DFT results

Ca8Mg2Zn in C2/m was studied in r2SCAN meta-GGA, where its Zn quadrupolar coupling constant C$_Q$ (absolute value) equals 9.62 MHz and its highest nuclear quadrupole resonance frequency of zinc equals 2.66 MHz.

Within r2SCAN+U, CaEu$_2$Cu$_2$O$_6$ in #15 is found to have a Cu quadrupolar coupling constant C$_Q$ (absolute value) of 49.8 MHz and a highest nuclear quadrupole resonance frequency of copper of 25.2 MHz.

C$_{18}$H$_{10}$Br$_2$N$_2$O$_2$S in #15 was studied in r2SCAN+rVV10, where its N quadrupolar coupling constant C$_Q$ (absolute value) equals 5.00 MHz, its highest nuclear quadrupole resonance frequency of nitrogen equals 4.22 MHz, its principal EFG component V$_{zz}$ at the S site equals 0.82 ×10²¹ V/m², its S quadrupolar asymmetry parameter η$_Q$ equals 0.48, its S quadrupolar coupling constant C$_Q$ (absolute value) equals 1.37 MHz and its highest nuclear quadrupole resonance frequency of sulfur equals 0.712 MHz.

C6H16Cu2N2O12 in P-1 was studied in r2SCAN+rVV10, where its Cu quadrupolar coupling constant C$_Q$ (absolute value) equals 69.7 MHz and its highest nuclear quadrupole resonance frequency of copper equals 35.1 MHz.

Cr$_2$MnGeN in #25 was studied in r2SCAN meta-GGA, where its Ge quadrupolar coupling constant C$_Q$ (absolute value) equals 4.93 MHz, its highest nuclear quadrupole resonance frequency of germanium equals 0.809 MHz, its principal EFG component V$_{zz}$ at the N site equals 0.89 ×10²¹ V/m², its N quadrupolar asymmetry parameter η$_Q$ equals 0.65, its N quadrupolar coupling constant C$_Q$ (absolute value) equals 0.440 MHz and its highest nuclear quadrupole resonance frequency of nitrogen equals 0.402 MHz.

Within r2SCAN+rVV10, CrSbSe3 in P21/m is found to have a Sb quadrupolar coupling constant C$_Q$ (absolute value) of 158 MHz and a highest nuclear quadrupole resonance frequency of antimony of 46.8 MHz.

Na$_2$RuNbO$_6$ in #14 was studied in r2SCAN meta-GGA, where its Ru quadrupolar coupling constant C$_Q$ (absolute value) equals 4.28 MHz, its highest nuclear quadrupole resonance frequency of ruthenium equals 1.20 MHz, its principal EFG component V$_{zz}$ at the Nb site equals -0.68 ×10²¹ V/m², its Nb quadrupolar asymmetry parameter η$_Q$ equals 0.78, its Nb quadrupolar coupling constant C$_Q$ (absolute value) equals 5.23 MHz and its highest nuclear quadrupole resonance frequency of niobium equals 0.826 MHz.

MnCo$_2$GaN in #123 was studied in r2SCAN meta-GGA, where its Co quadrupolar coupling constant C$_Q$ (absolute value) equals 51.5 MHz, its highest nuclear quadrupole resonance frequency of cobalt equals 10.7 MHz, its principal EFG component V$_{zz}$ at the Ga site equals 1.10 ×10²¹ V/m², its Ga quadrupolar asymmetry parameter η$_Q$ equals 0.00, its Ga quadrupolar coupling constant C$_Q$ (absolute value) equals 4.55 MHz and its highest nuclear quadrupole resonance frequency of gallium equals 2.27 MHz.

Within r2SCAN+rVV10, K$_2$NaH$_2$IO$_6$·4H$_2$O in #2 is found to have an I quadrupolar coupling constant C$_Q$ (absolute value) of 138 MHz and a highest nuclear quadrupole resonance frequency of iodine of 36.9 MHz.

EuAsO$_2$Br in #11 was studied in r2SCAN meta-GGA, where its As quadrupolar coupling constant C$_Q$ (absolute value) equals 213 MHz, its highest nuclear quadrupole resonance frequency of arsenic equals 120 MHz, its principal EFG component V$_{zz}$ at the Br site equals 4.29 ×10²¹ V/m², its Br quadrupolar asymmetry parameter η$_Q$ equals 0.81, its Br quadrupolar coupling constant C$_Q$ (absolute value) equals 32.0 MHz and its highest nuclear quadrupole resonance frequency of bromine equals 17.7 MHz.

Within r2SCAN+rVV10, NaZn$_2$GaSe$_4$ in #121 is found to have a Zn quadrupolar coupling constant C$_Q$ (absolute value) of 7.03 MHz, a highest nuclear quadrupole resonance frequency of zinc of 2.11 MHz, a principal EFG component V$_{zz}$ at the Ga site of -1.65 ×10²¹ V/m², a Ga quadrupolar asymmetry parameter η$_Q$ of 0.00, a Ga quadrupolar coupling constant C$_Q$ (absolute value) of 6.84 MHz and a highest nuclear quadrupole resonance frequency of gallium of 3.42 MHz.

MgIrGe in #62 was studied in r2SCAN meta-GGA, where its Ge quadrupolar coupling constant C$_Q$ (absolute value) equals 49.0 MHz and its highest nuclear quadrupole resonance frequency of germanium equals 8.13 MHz.

Within r2SCAN+rVV10, C$_{17}$H$_{15}$BrO$_3$S in #2 is found to have a Br quadrupolar coupling constant C$_Q$ (absolute value) of 543 MHz and a highest nuclear quadrupole resonance frequency of bromine of 272 MHz.

CuAu6In in Amm2 was studied in r2SCAN meta-GGA, where its In quadrupolar coupling constant C$_Q$ (absolute value) equals 25.9 MHz and its highest nuclear quadrupole resonance frequency of indium equals 4.18 MHz.

RbNaVTe3 in Cmcm was studied in r2SCAN+rVV10, where its Na quadrupolar coupling constant C$_Q$ (absolute value) equals 1.17 MHz, its highest nuclear quadrupole resonance frequency of sodium equals 0.603 MHz, its principal EFG component V$_{zz}$ at the V site equals 7.42 ×10²¹ V/m², its V quadrupolar asymmetry parameter η$_Q$ equals 0.04, its V quadrupolar coupling constant C$_Q$ (absolute value) equals 9.33 MHz and its highest nuclear quadrupole resonance frequency of vanadium equals 2.00 MHz.

SrAuZnGe2 in I-4m2 was studied in r2SCAN meta-GGA, where its Zn quadrupolar coupling constant C$_Q$ (absolute value) equals 8.83 MHz, its highest nuclear quadrupole resonance frequency of zinc equals 2.65 MHz, its principal EFG component V$_{zz}$ at the Ge site equals 4.63 ×10²¹ V/m², its Ge quadrupolar asymmetry parameter η$_Q$ equals 0.67, its Ge quadrupolar coupling constant C$_Q$ (absolute value) equals 21.9 MHz and its highest nuclear quadrupole resonance frequency of germanium equals 3.52 MHz.

Within r2SCAN meta-GGA, MgTaNbO$_6$ in #163 is found to have a Ta quadrupolar coupling constant C$_Q$ (absolute value) of 1105 MHz, a highest nuclear quadrupole resonance frequency of tantalum of 237 MHz, a principal EFG component V$_{zz}$ at the Nb site of 5.34 ×10²¹ V/m², a Nb quadrupolar asymmetry parameter η$_Q$ of 0.00, a Nb quadrupolar coupling constant C$_Q$ (absolute value) of 41.3 MHz and a highest nuclear quadrupole resonance frequency of niobium of 6.89 MHz.

Within r2SCAN meta-GGA, NaLiPbF$_6$ in #163 is found to have a Li quadrupolar coupling constant C$_Q$ (absolute value) of 0.043 MHz, a highest nuclear quadrupole resonance frequency of lithium of 0.022 MHz, a principal EFG component V$_{zz}$ at the Pb site of 11.2 ×10²¹ V/m², a Pb quadrupolar asymmetry parameter η$_Q$ of 0.00, a principal EFG component V$_{zz}$ at the F site of 12.9 ×10²¹ V/m² and a F quadrupolar asymmetry parameter η$_Q$ of 0.23.

Within r2SCAN meta-GGA, BaNiPdGa in R3m is found to have a Ni quadrupolar coupling constant C$_Q$ (absolute value) of 14.4 MHz, a highest nuclear quadrupole resonance frequency of nickel of 7.18 MHz, a principal EFG component V$_{zz}$ at the Pd site of 10.9 ×10²¹ V/m², a Pd quadrupolar asymmetry parameter η$_Q$ of 0.00, a Pd quadrupolar coupling constant C$_Q$ (absolute value) of 174 MHz and a highest nuclear quadrupole resonance frequency of palladium of 52.2 MHz.

Within r2SCAN meta-GGA, HfVPd14 in P4/mmm is found to have a V quadrupolar coupling constant C$_Q$ (absolute value) of 1.18 MHz and a highest nuclear quadrupole resonance frequency of vanadium of 0.253 MHz.

Within r2SCAN meta-GGA, HfCoZn in #63 is found to have a Co quadrupolar coupling constant C$_Q$ (absolute value) of 13.4 MHz, a highest nuclear quadrupole resonance frequency of cobalt of 2.67 MHz, a principal EFG component V$_{zz}$ at the Zn site of 8.16 ×10²¹ V/m², a Zn quadrupolar asymmetry parameter η$_Q$ of 0.44, a Zn quadrupolar coupling constant C$_Q$ (absolute value) of 24.1 MHz and a highest nuclear quadrupole resonance frequency of zinc of 6.97 MHz.

RbBaPdF6 in Imma was studied in r2SCAN meta-GGA, where its Ba quadrupolar coupling constant C$_Q$ (absolute value) equals 60.1 MHz and its highest nuclear quadrupole resonance frequency of barium equals 31.7 MHz.

Within r2SCAN meta-GGA, ZrAgZnIn in #47 is found to have an In quadrupolar coupling constant C$_Q$ (absolute value) of 287 MHz and a highest nuclear quadrupole resonance frequency of indium of 47.8 MHz.

Within r2SCAN meta-GGA, SrCa$_2$YPd in #123 is found to have a Ca quadrupolar coupling constant C$_Q$ (absolute value) of 4.72 MHz, a highest nuclear quadrupole resonance frequency of calcium of 1.01 MHz, a principal EFG component V$_{zz}$ at the Y site of -8.67 ×10²¹ V/m², an Y quadrupolar asymmetry parameter η$_Q$ of 0.00, a principal EFG component V$_{zz}$ at the Pd site of 13.5 ×10²¹ V/m² and a Pd quadrupolar asymmetry parameter η$_Q$ of 0.00.